NbSI (space group F-43m)
functional: r2SCAN+rVV10
mean atoms-in-molecules (AIM) charge on Nb: 1.45 e
mean atoms-in-molecules (AIM) charge on S: -0.95 e
mean atoms-in-molecules (AIM) charge on I: -0.50 e

Ba2AlGe3 (space group Pmm2, No. 25)
functional: r²SCAN
mean atoms-in-molecules (AIM) charge on Ba: 1.19 e
mean atoms-in-molecules (AIM) charge on Al: 1.02 e
mean atoms-in-molecules (AIM) charge on Ge: -1.13 e

Ba2CuZn4Ga3 (space group P-4m2, No. 115)
functional: r²SCAN
mean atoms-in-molecules (AIM) charge on Ba: 1.22 e
mean atoms-in-molecules (AIM) charge on Cu: -0.30 e
mean atoms-in-molecules (AIM) charge on Zn: -0.21 e
mean atoms-in-molecules (AIM) charge on Ga: -0.43 e

Nb5PdAu4 (space group P4/mmm, No. 123)
functional: r²SCAN
mean atoms-in-molecules (AIM) charge on Nb: 0.98 e
mean atoms-in-molecules (AIM) charge on Pd: -0.94 e
mean atoms-in-molecules (AIM) charge on Au: -0.98 e

MnRhVSe4 (space group P1)
functional: r²SCAN
mean atoms-in-molecules (AIM) charge on Mn: 1.16 e
mean atoms-in-molecules (AIM) charge on Rh: 0.33 e
mean atoms-in-molecules (AIM) charge on V: 1.36 e
mean atoms-in-molecules (AIM) charge on Se: -0.71 e

WMnP (space group Pnma, No. 62)
functional: r²SCAN
mean atoms-in-molecules (AIM) charge on W: 0.77 e
mean atoms-in-molecules (AIM) charge on Mn: 0.44 e
mean atoms-in-molecules (AIM) charge on P: -1.21 e

tavorite-type Li2FeV(PO4)2F2
functional: r2SCAN+U
mean atoms-in-molecules (AIM) charge on Li: 0.92 e
mean atoms-in-molecules (AIM) charge on Fe: 2.10 e
mean atoms-in-molecules (AIM) charge on V: 2.07 e
mean atoms-in-molecules (AIM) charge on P: 3.89 e
mean atoms-in-molecules (AIM) charge on O: -1.53 e
mean atoms-in-molecules (AIM) charge on F: -0.79 e

Ca3Pd2Ag2 (space group Cmmm, No. 65)
functional: r²SCAN
mean atoms-in-molecules (AIM) charge on Ca: 1.35 e
mean atoms-in-molecules (AIM) charge on Pd: -1.02 e
mean atoms-in-molecules (AIM) charge on Ag: -1.01 e

RbPbCuF6 (space group Imma, No. 74)
functional: r2SCAN+U
mean atoms-in-molecules (AIM) charge on Rb: 0.93 e
mean atoms-in-molecules (AIM) charge on Pb: 1.63 e
mean atoms-in-molecules (AIM) charge on Cu: 1.76 e
mean atoms-in-molecules (AIM) charge on F: -0.72 e

BaHfH6 (space group P2/c, No. 13)
functional: r²SCAN
mean atoms-in-molecules (AIM) charge on Ba: 1.44 e
mean atoms-in-molecules (AIM) charge on Hf: 2.14 e
mean atoms-in-molecules (AIM) charge on H: -0.60 e

OsOF4 (space group P212121, No. 19)
functional: r2SCAN+rVV10
mean atoms-in-molecules (AIM) charge on Os: 2.79 e
mean atoms-in-molecules (AIM) charge on O: -0.52 e
mean atoms-in-molecules (AIM) charge on F: -0.57 e

Pd5Pt6Bi (space group Immm, No. 71)
functional: r²SCAN
mean atoms-in-molecules (AIM) charge on Pd: 0.08 e
mean atoms-in-molecules (AIM) charge on Pt: -0.23 e
mean atoms-in-molecules (AIM) charge on Bi: 0.97 e

BeIn2Se4 (space group I-4, No. 82)
functional: r2SCAN+rVV10
mean atoms-in-molecules (AIM) charge on Be: 1.63 e
mean atoms-in-molecules (AIM) charge on In: 1.12 e
mean atoms-in-molecules (AIM) charge on Se: -0.97 e

In5I6 (space group C2/m, No. 12)
functional: r2SCAN+rVV10
mean atoms-in-molecules (AIM) charge on In: 0.67 e
mean atoms-in-molecules (AIM) charge on I: -0.56 e

LuOs2Si2 (space group I4/mmm)
functional: r²SCAN
mean atoms-in-molecules (AIM) charge on Lu: 1.78 e
mean atoms-in-molecules (AIM) charge on Os: -1.62 e
mean atoms-in-molecules (AIM) charge on Si: 0.73 e

Y2Zn2GeSi (space group Pmmn, No. 59)
functional: r²SCAN
mean atoms-in-molecules (AIM) charge on Y: 1.67 e
mean atoms-in-molecules (AIM) charge on Zn: -0.51 e
mean atoms-in-molecules (AIM) charge on Ge: -1.24 e
mean atoms-in-molecules (AIM) charge on Si: -1.09 e

ZrPd2Au6 (space group C2/m, No. 12)
functional: r²SCAN
mean atoms-in-molecules (AIM) charge on Zr: 1.90 e
mean atoms-in-molecules (AIM) charge on Pd: -0.18 e
mean atoms-in-molecules (AIM) charge on Au: -0.26 e

BaPd2Si2 (space group C2/c, No. 15)
functional: r²SCAN
mean atoms-in-molecules (AIM) charge on Ba: 1.32 e
mean atoms-in-molecules (AIM) charge on Pd: -0.97 e
mean atoms-in-molecules (AIM) charge on Si: 0.31 e

C12H6Br4O4S (space group C2/c, No. 15)
functional: r2SCAN+rVV10
mean atoms-in-molecules (AIM) charge on C: 0.07 e
mean atoms-in-molecules (AIM) charge on H: 0.29 e
mean atoms-in-molecules (AIM) charge on O: -1.29 e
mean atoms-in-molecules (AIM) charge on S: 2.66 e
mean atoms-in-molecules (AIM) charge on Br: -0.03 e

NaClO4 (space group Pnma, No. 62)
functional: r²SCAN
mean atoms-in-molecules (AIM) charge on Na: 0.93 e
mean atoms-in-molecules (AIM) charge on Cl: 3.36 e
mean atoms-in-molecules (AIM) charge on O: -1.07 e

La6Ge3Se14 (space group P3, No. 143)
functional: r2SCAN+rVV10
mean atoms-in-molecules (AIM) charge on La: 1.86 e
mean atoms-in-molecules (AIM) charge on Ge: 0.91 e
mean atoms-in-molecules (AIM) charge on Se: -0.99 e

V5MnRu2 (space group I4/mmm)
functional: r²SCAN
mean atoms-in-molecules (AIM) charge on V: 0.66 e
mean atoms-in-molecules (AIM) charge on Mn: -0.83 e
mean atoms-in-molecules (AIM) charge on Ru: -1.25 e

YCu4In (space group F-43m)
functional: r²SCAN
mean atoms-in-molecules (AIM) charge on Y: 1.64 e
mean atoms-in-molecules (AIM) charge on Cu: -0.37 e
mean atoms-in-molecules (AIM) charge on In: -0.15 e

cuspidine-type Pr4Ga2O9
functional: r²SCAN
mean atoms-in-molecules (AIM) charge on Pr: 2.24 e
mean atoms-in-molecules (AIM) charge on Ga: 1.88 e
mean atoms-in-molecules (AIM) charge on O: -1.41 e

Pd3Cu4Au (space group P4/mmm, No. 123)
functional: r²SCAN
mean atoms-in-molecules (AIM) charge on Pd: -0.26 e
mean atoms-in-molecules (AIM) charge on Cu: 0.28 e
mean atoms-in-molecules (AIM) charge on Au: -0.34 e

CaZnGe2O6 (space group C2/c, No. 15)
functional: r²SCAN
mean atoms-in-molecules (AIM) charge on Ca: 1.62 e
mean atoms-in-molecules (AIM) charge on Zn: 1.34 e
mean atoms-in-molecules (AIM) charge on Ge: 2.50 e
mean atoms-in-molecules (AIM) charge on O: -1.33 e

C11H12Cl3NO3 (space group P-1, No. 2)
functional: r2SCAN+rVV10
mean atoms-in-molecules (AIM) charge on C: 0.34 e
mean atoms-in-molecules (AIM) charge on H: 0.15 e
mean atoms-in-molecules (AIM) charge on O: -1.21 e
mean atoms-in-molecules (AIM) charge on N: -1.33 e
mean atoms-in-molecules (AIM) charge on Cl: -0.18 e

Y3PdGa3Ge2 (space group P-62m, No. 189)
functional: r²SCAN
mean atoms-in-molecules (AIM) charge on Y: 1.61 e
mean atoms-in-molecules (AIM) charge on Pd: -1.20 e
mean atoms-in-molecules (AIM) charge on Ga: -0.20 e
mean atoms-in-molecules (AIM) charge on Ge: -1.51 e

Ag2Ga3Al4 (space group C2/m, No. 12)
functional: r²SCAN
mean atoms-in-molecules (AIM) charge on Ag: -0.57 e
mean atoms-in-molecules (AIM) charge on Ga: -0.34 e
mean atoms-in-molecules (AIM) charge on Al: 0.54 e

Pd2Cu2Au7 (space group Immm)
functional: r²SCAN
mean atoms-in-molecules (AIM) charge on Pd: -0.01 e
mean atoms-in-molecules (AIM) charge on Cu: 0.36 e
mean atoms-in-molecules (AIM) charge on Au: -0.10 e

EuAg2GeSe4 (space group I222, No. 23)
functional: r2SCAN+rVV10
mean atoms-in-molecules (AIM) charge on Ag: 0.29 e
mean atoms-in-molecules (AIM) charge on Eu: 1.52 e
mean atoms-in-molecules (AIM) charge on Ge: 1.02 e
mean atoms-in-molecules (AIM) charge on Se: -0.78 e

Rb2YIO6 (space group R-3m, No. 166)
functional: r²SCAN
mean atoms-in-molecules (AIM) charge on Rb: 0.87 e
mean atoms-in-molecules (AIM) charge on Y: 2.24 e
mean atoms-in-molecules (AIM) charge on I: 3.64 e
mean atoms-in-molecules (AIM) charge on O: -1.27 e